| Compound | Symmetry | Theory | Result |
|---|---|---|---|
| Ti<sub>4</sub>Mo<sub>2</sub>C<sub>3</sub>As<sub>3</sub> | C2/c, no. 15 | r²SCAN | per-atom electron population of the occupied Ti(3d) states 2.9; E<sub>F</sub>-referenced center of mass of the occupied Ti 3d partial DOS -2.93 eV; per-atom electron population of the occupied Mo(4d) states 5.1; E<sub>F</sub>-referenced center of mass of the occupied Mo 4d partial DOS -3.56 eV; per-atom electron population of the occupied C(2p) states 3.3; E<sub>F</sub>-referenced center of mass of the occupied C 2p partial DOS -4.21 eV |
| Ac2ZnFeO6 | C2/m | r2SCAN+U | per-atom electron population of the occupied Ac(5f) states 0.4; E<sub>F</sub>-referenced center of mass of the occupied Ac 5f partial DOS -3.17 eV; per-atom electron population of the occupied O(2p) states 4.9; E<sub>F</sub>-referenced center of mass of the occupied O 2p partial DOS -2.95 eV |
| CsPbMoF<sub>6</sub> | Imma, no. 74 | r2SCAN+U | per-atom electron population of the occupied Cs(5p) states 6.0; DOS-weighted average of E − E<sub>VBM</sub> over occupied Cs 5p states -6.99 eV; per-atom electron population of the occupied Pb(6s) states 1.9; DOS-weighted average of E − E<sub>VBM</sub> over occupied Pb 6s states -5.90 eV; per-atom electron population of the occupied Pb(6p) states 0.7; DOS-weighted average of E − E<sub>VBM</sub> over occupied Pb 6p states -4.62 eV |
| CeCo4B4-type YRh<sub>4</sub>B<sub>4</sub> | - | r²SCAN | per-atom electron population of the occupied Y(4d) states 1.9; E<sub>F</sub>-referenced center of mass of the occupied Y 4d partial DOS -3.54 eV; per-atom electron population of the occupied Rh(4d) states 8.1; E<sub>F</sub>-referenced center of mass of the occupied Rh 4d partial DOS -3.58 eV; per-atom electron population of the occupied B(2p) states 2.4; E<sub>F</sub>-referenced center of mass of the occupied B 2p partial DOS -4.75 eV |
| CaCoF<sub>5</sub> | Cm, no. 8 | r2SCAN+U | per-atom electron population of the occupied Co(3d) states 6.6; DOS-weighted average of E − E<sub>VBM</sub> over occupied Co 3d states -4.20 eV; per-atom electron population of the occupied F(2p) states 5.7; DOS-weighted average of E − E<sub>VBM</sub> over occupied F 2p states -2.03 eV |
| AcNBr | C2/m, no. 12 | r2SCAN+rVV10 | per-atom electron population of the occupied Ac(6d) states 1.4; DOS-weighted average of E − E<sub>VBM</sub> over occupied Ac 6d states -3.41 eV; per-atom electron population of the occupied Ac(5f) states 0.5; DOS-weighted average of E − E<sub>VBM</sub> over occupied Ac 5f states -2.73 eV; per-atom electron population of the occupied N(2p) states 3.5; DOS-weighted average of E − E<sub>VBM</sub> over occupied N 2p states -3.60 eV |
| C<sub>16</sub>H<sub>14</sub>CdN<sub>4</sub>O<sub>2</sub>Se<sub>2</sub> | P2<sub>1</sub>/c, no. 14 | r2SCAN+rVV10 | per-atom electron population of the occupied Cd(4d) states 10; DOS-weighted average of E − E<sub>VBM</sub> over occupied Cd 4d states -6.99 eV; per-atom electron population of the occupied C(2p) states 2.7; DOS-weighted average of E − E<sub>VBM</sub> over occupied C 2p states -5.04 eV; per-atom electron population of the occupied O(2p) states 4.6; DOS-weighted average of E − E<sub>VBM</sub> over occupied O 2p states -3.35 eV |
| Ba12SrPd7 | R-3 | r²SCAN | per-atom electron population of the occupied Ba(5p) states 6.0; E<sub>F</sub>-referenced center of mass of the occupied Ba 5p partial DOS -14.25 eV; per-atom electron population of the occupied Pd(4d) states 9.7; E<sub>F</sub>-referenced center of mass of the occupied Pd 4d partial DOS -2.79 eV |
| Zr<sub>5</sub>Pb<sub>3</sub>O | P6<sub>3</sub>/mcm, no. 193 | r²SCAN | per-atom electron population of the occupied Zr(4d) states 3.0; E<sub>F</sub>-referenced center of mass of the occupied Zr 4d partial DOS -2.01 eV; per-atom electron population of the occupied Pb(6s) states 1.4; E<sub>F</sub>-referenced center of mass of the occupied Pb 6s partial DOS -9.53 eV; per-atom electron population of the occupied Pb(6p) states 2.9; E<sub>F</sub>-referenced center of mass of the occupied Pb 6p partial DOS -2.89 eV |
| CaYAgTe<sub>3</sub> | Pnma, no. 62 | r2SCAN+rVV10 | per-atom electron population of the occupied Ag(4d) states 9.9; DOS-weighted average of E − E<sub>VBM</sub> over occupied Ag 4d states -4.44 eV; per-atom electron population of the occupied Y(4d) states 1.9; per-atom electron population of the occupied Te(5s) states 1.8; DOS-weighted average of E − E<sub>VBM</sub> over occupied Te 5s states -10.88 eV; per-atom electron population of the occupied Te(5p) states 4.9 |
| AgSbS3 | R-3 | r2SCAN+rVV10 | per-atom electron population of the occupied Ag(4d) states 9.7; DOS-weighted average of E − E<sub>VBM</sub> over occupied Ag 4d states -3.13 eV; per-atom electron population of the occupied Sb(5s) states 1.4; DOS-weighted average of E − E<sub>VBM</sub> over occupied Sb 5s states -10.19 eV; per-atom electron population of the occupied Sb(5p) states 2.5; per-atom electron population of the occupied S(3p) states 4.6 |
| Ba<sub>3</sub>Ca<sub>4</sub>Au<sub>4</sub> | Immm, no. 71 | r²SCAN | per-atom electron population of the occupied Ba(5p) states 6.0; E<sub>F</sub>-referenced center of mass of the occupied Ba 5p partial DOS -14.37 eV; per-atom electron population of the occupied Au(5d) states 9.9; E<sub>F</sub>-referenced center of mass of the occupied Au 5d partial DOS -4.75 eV |
| YGeF7 | P21/c | r²SCAN | per-atom electron population of the occupied Y(4d) states 0.9; DOS-weighted average of E − E<sub>VBM</sub> over occupied Y 4d states -2.40 eV; per-atom electron population of the occupied Ge(4s) states 0.5; DOS-weighted average of E − E<sub>VBM</sub> over occupied Ge 4s states -6.83 eV; per-atom electron population of the occupied Ge(4p) states 0.7; DOS-weighted average of E − E<sub>VBM</sub> over occupied Ge 4p states -4.10 eV |
| CrTa<sub>2</sub>Se<sub>2</sub>S<sub>4</sub> | R3m, no. 160 | r2SCAN+rVV10 | per-atom electron population of the occupied Cr(3d) states 5.0; E<sub>F</sub>-referenced center of mass of the occupied Cr 3d partial DOS -2.04 eV; per-atom electron population of the occupied Ta(5d) states 3.8; per-atom electron population of the occupied Se(4p) states 4.3; E<sub>F</sub>-referenced center of mass of the occupied Se 4p partial DOS -2.82 eV; per-atom electron population of the occupied S(3p) states 4.4 |
| C<sub>18</sub>H<sub>12</sub>O<sub>14</sub>Y<sub>2</sub> | P-1, no. 2 | r2SCAN+rVV10 | per-atom electron population of the occupied O(2p) states 4.7; DOS-weighted average of E − E<sub>VBM</sub> over occupied O 2p states -3.31 eV |
| K<sub>4</sub>Mg<sub>3</sub>F<sub>10</sub> | I4/mmm, no. 139 | r²SCAN | per-atom electron population of the occupied K(3p) states 6.0; DOS-weighted average of E − E<sub>VBM</sub> over occupied K 3p states -9.38 eV; per-atom electron population of the occupied F(2p) states 5.8; DOS-weighted average of E − E<sub>VBM</sub> over occupied F 2p states -1.11 eV |
| Sr₄Th₃PuN₈ | R3̄m, no. 166 | r²SCAN | per-atom electron population of the occupied Th(6d) states 1.8; DOS-weighted average of E − E<sub>VBM</sub> over occupied Th 6d states -2.43 eV; per-atom electron population of the occupied Th(5f) states 0.6; DOS-weighted average of E − E<sub>VBM</sub> over occupied Th 5f states -1.66 eV; per-atom electron population of the occupied Pu(6d) states 1.7; DOS-weighted average of E − E<sub>VBM</sub> over occupied Pu 6d states -2.41 eV |
| NaLi<sub>2</sub>TiBr<sub>6</sub> | P1, no. 1 | r2SCAN+U+rVV10 | per-atom electron population of the occupied Ti(3d) states 2.4; DOS-weighted average of E − E<sub>VBM</sub> over occupied Ti 3d states -2.13 eV; per-atom electron population of the occupied Br(4p) states 5.6; DOS-weighted average of E − E<sub>VBM</sub> over occupied Br 4p states -2.40 eV |
| CuV<sub>2</sub>Te<sub>2</sub>O<sub>10</sub> | P-1, no. 2 | r2SCAN+U | per-atom electron population of the occupied Cu(3d) states 9.1; DOS-weighted average of E − E<sub>VBM</sub> over occupied Cu 3d states -3.46 eV; per-atom electron population of the occupied V(3d) states 2.9; DOS-weighted average of E − E<sub>VBM</sub> over occupied V 3d states -3.71 eV; per-atom electron population of the occupied Te(5s) states 1.4; DOS-weighted average of E − E<sub>VBM</sub> over occupied Te 5s states -8.13 eV |
| ScRhIn<sub>2</sub> | I4/mmm, no. 139 | r²SCAN | per-atom electron population of the occupied Sc(3d) states 1.8; E<sub>F</sub>-referenced center of mass of the occupied Sc 3d partial DOS -2.19 eV; per-atom electron population of the occupied Rh(4d) states 8.4; E<sub>F</sub>-referenced center of mass of the occupied Rh 4d partial DOS -2.59 eV; per-atom electron population of the occupied In(5s) states 1.1; E<sub>F</sub>-referenced center of mass of the occupied In 5s partial DOS -5.78 eV |
| LaPdBi | F-43m, no. 216 | r2SCAN+rVV10 | per-atom electron population of the occupied La(5d) states 2.1; DOS-weighted average of E − E<sub>VBM</sub> over occupied La 5d states -2.38 eV; per-atom electron population of the occupied La(4f) states 0.2; DOS-weighted average of E − E<sub>VBM</sub> over occupied La 4f states -2.33 eV; per-atom electron population of the occupied Pd(4d) states 9.3; DOS-weighted average of E − E<sub>VBM</sub> over occupied Pd 4d states -3.24 eV |
| RbLaP4O12 | P21 | r²SCAN | per-atom electron population of the occupied Rb(4p) states 6.0; DOS-weighted average of E − E<sub>VBM</sub> over occupied Rb 4p states -7.96 eV; per-atom electron population of the occupied La(5d) states 1.0; DOS-weighted average of E − E<sub>VBM</sub> over occupied La 5d states -3.52 eV; per-atom electron population of the occupied La(4f) states 0.2; DOS-weighted average of E − E<sub>VBM</sub> over occupied La 4f states -2.24 eV |
| Cs4ZnO3 | P21/c | r2SCAN+rVV10 | per-atom electron population of the occupied Cs(5p) states 5.9; DOS-weighted average of E − E<sub>VBM</sub> over occupied Cs 5p states -8.42 eV; per-atom electron population of the occupied Zn(3d) states 9.9; DOS-weighted average of E − E<sub>VBM</sub> over occupied Zn 3d states -5.03 eV; per-atom electron population of the occupied O(2p) states 5.4; DOS-weighted average of E − E<sub>VBM</sub> over occupied O 2p states -1.02 eV |
| YAgSb<sub>2</sub> | P4/nmm, no. 129 | r²SCAN | per-atom electron population of the occupied Y(4d) states 2.2; E<sub>F</sub>-referenced center of mass of the occupied Y 4d partial DOS -2.53 eV; per-atom electron population of the occupied Ag(4d) states 9.8; E<sub>F</sub>-referenced center of mass of the occupied Ag 4d partial DOS -4.83 eV; per-atom electron population of the occupied Sb(5s) states 1.6; E<sub>F</sub>-referenced center of mass of the occupied Sb 5s partial DOS -9.38 eV |
| C<sub>26</sub>H<sub>34</sub>N<sub>2</sub>O<sub>4</sub>S<sub>4</sub> | P-1, no. 2 | r2SCAN+rVV10 | per-atom electron population of the occupied N(2p) states 3.2; DOS-weighted average of E − E<sub>VBM</sub> over occupied N 2p states -4.81 eV; per-atom electron population of the occupied S(3p) states 3.8; DOS-weighted average of E − E<sub>VBM</sub> over occupied S 3p states -3.21 eV |
| Y<sub>3</sub>Ga<sub>4</sub>Al<sub>7</sub> | C2/m, no. 12 | r²SCAN | per-atom electron population of the occupied Y(4d) states 2.3; E<sub>F</sub>-referenced center of mass of the occupied Y 4d partial DOS -2.65 eV; per-atom electron population of the occupied Ga(4s) states 1.0; E<sub>F</sub>-referenced center of mass of the occupied Ga 4s partial DOS -7.48 eV; per-atom electron population of the occupied Ga(4p) states 2.4; E<sub>F</sub>-referenced center of mass of the occupied Ga 4p partial DOS -3.83 eV |
| BaRhGa<sub>3</sub> | Imma, no. 74 | r²SCAN | per-atom electron population of the occupied Ba(5p) states 5.9; E<sub>F</sub>-referenced center of mass of the occupied Ba 5p partial DOS -13.91 eV; per-atom electron population of the occupied Rh(4d) states 8.4; E<sub>F</sub>-referenced center of mass of the occupied Rh 4d partial DOS -2.93 eV; per-atom electron population of the occupied Ga(4s) states 1.2; E<sub>F</sub>-referenced center of mass of the occupied Ga 4s partial DOS -6.47 eV |
| Y8PtSe3S4 | R-3m | r²SCAN | per-atom electron population of the occupied Y(4d) states 2.2; per-atom electron population of the occupied Pt(5d) states 8.9; E<sub>F</sub>-referenced center of mass of the occupied Pt 5d partial DOS -3.74 eV; per-atom electron population of the occupied Se(4p) states 4.6; E<sub>F</sub>-referenced center of mass of the occupied Se 4p partial DOS -4.91 eV; per-atom electron population of the occupied S(3p) states 4.7 |
| CuNiFeF<sub>6</sub> | P4<sub>2</sub>nm, no. 102 | r2SCAN+U | per-atom electron population of the occupied F(2p) states 5.7; DOS-weighted average of E − E<sub>VBM</sub> over occupied F 2p states -5.46 eV |
| Cu<sub>2</sub>MnGe | P4/mmm, no. 123 | r²SCAN | per-atom electron population of the occupied Ge(4p) states 3.4; E<sub>F</sub>-referenced center of mass of the occupied Ge 4p partial DOS -4.10 eV |
| MgMn<sub>2</sub>Fe<sub>2</sub>(PO<sub>4</sub>)<sub>4</sub> | Pm, no. 6 | r2SCAN+U | per-atom electron population of the occupied Mn(3d) states 5.1; E<sub>F</sub>-referenced center of mass of the occupied Mn 3d partial DOS -3.56 eV; per-atom electron population of the occupied Fe(3d) states 5.8; E<sub>F</sub>-referenced center of mass of the occupied Fe 3d partial DOS -6.07 eV; per-atom electron population of the occupied P(3p) states 1.0; E<sub>F</sub>-referenced center of mass of the occupied P 3p partial DOS -6.94 eV |
| europium-intercalated graphite (EuC<sub>6</sub>) | - | r²SCAN | per-atom electron population of the occupied Eu(5d) states 1.2; E<sub>F</sub>-referenced center of mass of the occupied Eu 5d partial DOS -2.68 eV; per-atom electron population of the occupied Eu(4f) states 6.9; E<sub>F</sub>-referenced center of mass of the occupied Eu 4f partial DOS -0.84 eV; per-atom electron population of the occupied C(2p) states 2.9; E<sub>F</sub>-referenced center of mass of the occupied C 2p partial DOS -8.01 eV |